First-principles data

[r2SCAN] GeSb3Zr5 [P63/mcm], neutral Ge-site vacancy (V_{Ge}), Ge-rich conditions: E_f (unrelaxed) = 1.46 eV, Δμ_tot = 0.0 μ_B
[r2SCAN] Li3Sc2TiS6 [C2/m]: splitting between the top valence band and the next same-spin band = 1.16 eV
[r2SCAN+U] CeInSn2Br8 [P2/m]: valence-band effective DOS at 300 K = 3.9e+19 cm^-3, splitting between the top valence band and the next same-spin band = 0.33 eV, ΔE to VB top of opposite spin = 0.00 eV
[r2SCAN+rVV10] Ba2Ag2HfSe5 [C2/m]: compression modulus = 58 GPa
[r2SCAN] Mg3Pd13 [Amm2]: average Bader volume of Mg = 5.4 Å³, average Bader volume of Pd = 17.4 Å³
[r2SCAN] Nb3RhS6 [P6322]: V/N = 17.5 Å3/atom
[r2SCAN with HSE06 band edges] AlB3Ba3O9 [R-3], La-for-Ba substitution (La_{Ba}) (remark: further charges may be stable): number of singly occupied orbitals in the +1 charge state = 0.00, number of singly occupied orbitals in the 0 charge state = 1
[MACE-MPA-0 (machine-learned potential)] w-BN [P63mc], Se substituting for B, 1 in 24: ΔE_sub = 10.16 eV
[r2SCAN+rVV10] YPSe2S2 [P-1]: Y 4d orbital occupancy per atom = 1.7, P 3p orbital occupancy per atom = 2.9, Se 4p orbital occupancy per atom = 4.4, mean energy of the filled selenium 4p states measured from the valence band edge = -1.89 eV, S 3p orbital occupancy per atom = 4.6, mean energy of the filled sulfur 3p states measured from the valence band edge = -2.67 eV
[r2SCAN] EuKO12P4 [P21]: K/μ = 1.36, vl = 5.35 km s⁻¹, sound velocity vT (shear mode) = 3.26 km s⁻¹, average speed of sound = 3.60 km s⁻¹, Debye temperature θD = 450 K, lower limit of lattice thermal conductivity = 1.2 W/m·K
[r2SCAN with HSE06 band edges] ordered MgSn0.5Ge0.5N2 [Pmn21], Sn-site vacancy (V_{Sn}), Δμ from equilibrium with the host's decomposition products (remark: further charges may be stable): energy of formation for net charge +4 with the electron chemical potential at the VBM = 2.56 eV, energy of formation for net charge +3 with the electron chemical potential at the VBM = 2.78 eV, energy of formation for net charge +2 with the electron chemical potential at the VBM = 3.44 eV, energy of formation for net charge +1 with the electron chemical potential at the VBM = 4.95 eV, energy of formation for net charge 0 with the electron chemical potential at the VBM = 6.77 eV, energy of formation for net charge -1 with the electron chemical potential at the VBM = 8.88 eV
[HSE06] baddeleyite-type hafnium oxide, complex formed by a Mg-for-Hf substitution and a Mg-for-Hf substitution (Mg_{Hf}–Mg_{Hf}) (remark: the host may rearrange around Mg_Hf–Mg_Hf(-1)): net magnetic moment of the defect with charge -1 = 1 μ_B
[r2SCAN] Au3In(010) surface [Pmmn], outermost layer a half-occupied layer of AuIn, subsurface 2 Au: average surface stress (fxx + fyy)/2 (positive in tension) = 1.0 N/m
[r2SCAN+U] Ba3Fe2TiO9 [P63mc]: slope of Eg versus pressure = 24.7 meV/GPa, computed ∂Eg/∂(ln V) = -3.29 eV, computed logarithmic volume derivative of the minimum direct bandgap = -2.78 eV, slope of ln(magnetic moment) vs. ln(volume) = 0.23, incompressibility K = 133 GPa
[HSE06] fergusonite praseodymium niobate, p-type transport: maximum PF/τ at 300 K = 14 ×10¹⁰ W/(m K² s), maximum PF/τ at 600 K = 26 ×10¹⁰ W/(m K² s), maximum PF/τ at 900 K = 32 ×10¹⁰ W/(m K² s)
[SCAN+rVV10] GaNi2PtSc4 [R-3m]: ΔHf = -0.84 eV per atom
[r2SCAN] AsBa3H3Mg3P2 [R3]: mh* (harmonic average over directions) = 0.636 m_e
[PBEsol+D3(BJ)] MgCdZnHgTe4 [Pmm2]: ΔHf = -0.26 eV per atom
[r2SCAN+U+rVV10] BiCo2GaO5 [Aem2]: highest magnetic moment on any atom = 2.48 μ_B, magnetization = 0.00 T, energy of the lowest non-ferromagnetic order relative to the ferromagnetic state = -85 meV per magnetic atom
[PBEsol] F4MgMn [C2/c]: ΔHf = -2.85 eV per atom
[r2SCAN] PdSe8V4 [F-43m]: closest V–Se contact distance = 2.45 Å, closest Pd–Se contact distance = 2.46 Å
[r2SCAN+rVV10] film of CoSn2 (100) on cubic HfO2 (111): shortest interatomic distance across the interface = 2.19 Å, interfacial dipole = 0.14 eV
[r2SCAN] K2O4PdPt [Amm2]: V/N = 18.9 Å3/atom
[r2SCAN+rVV10] LiPb2SbSe4 [Imma]: interband contribution to ε2 at 3 eV = 16, interband contribution to ε2 at 5 eV = 7.5
[PBEsol] Al5CoRh4 [P4/mmm]: S-wave velocity of the polycrystalline material = 3.814 km s⁻¹, Debye temperature ΘD from the average sound velocity = 540.4 K
[r2SCAN] CaNi7O12 [Im-3]: V/N = 9.0 Å3/atom
[r2SCAN] Na3S6Tl2U [C2/m]: magnetization = 0.039 T, spin polarization at EF = -16 %
[r2SCAN] BiGdO6Sr2 [P21/c], T = 300 K: phononic part of the thermal conductivity = 3.2 W/m·K, isotope-pure lattice thermal conductivity (LTC) = 3.2 W/m·K, lattice thermal conductivity including grain-boundary scattering (100 nm grains) = 2.3 W/m·K, lattice thermal diffusivity αL = 1.4 mm²/s, isochoric heat capacity Cv = 2.31 MJ/(m³ K), heat-capacity-weighted anharmonic phonon linewidth as a percentage of frequency = 3.1
[r2SCAN+U] Ba2LaWO6 [P21/c]: depth of the opposite-spin VBM below the overall VBM = 2.40 eV, width of the fully spin-polarized energy window above the CBM = 0.33 eV
[r2SCAN+U] F14Fe3Li9O2 [P-1]: formation energy relative to the convex hull = 52 meV atom⁻¹, mass density = 3.09 g/cm3
[vdW-DF3-opt2] IrLiTe2 [P63/mmc] (remark: doubtful: the gap is so narrow that the bands may be inverted): mh* (harmonic average over directions) = 0.479 m_e
[r2SCAN] Ga3Hf2 [Cmcm], +1.5% axial strain in the [010] direction: N(E) within ~0.2 eV of EF = 0.310 states/eV per atom